Computed values

formula; symmetry; functional; unit cell volume (Z = 2) [Å³]; volume per atom [Å³]
LiMnAsO; Pmma; GGA-PBEsol; 109.3; 13.67